First-principles data

CuBC₄N₄ (P-43m, No. 215) was studied in r²SCAN (remark: signs depend on the cell's orientation), where its electronic contribution to the Pockels coefficient r41 equals 8.33 pm/V.